We ran r2SCAN meta-GGA on orthorhombic Ti3Sn (Cmcm) and found that its magnetization M is 0.00 μB per atom.
When hexagonal Hf3Zr3NiBi2 (P-62m) is calculated with r2SCAN meta-GGA, the number of electrons in occupied 5d states per Hf atom is 3.1, the mean energy of the filled hafnium 5d states measured from the Fermi level is -1.79 eV, the number of electrons in occupied 4d states per Zr atom is 3.2, the mean energy of the filled zirconium 4d states measured from the Fermi level is -1.69 eV, the number of electrons in occupied 3d states per Ni atom is 8.7 and the mean energy of the filled nickel 3d states measured from the Fermi level is -2.61 eV.
When hexagonal Pd2Cd (P63/mmc) is calculated with WC, the D(E) averaged from about 0.2 eV below to about 0.2 eV above EF is 0.346 states/eV per atom.
We ran r2SCAN meta-GGA on Sr2RhAu3Ga4 (P-4m2) and found that its Im ε_inter at ħω = 3 eV is 7.2 and its Im ε_inter at ħω = 5 eV is 5.9.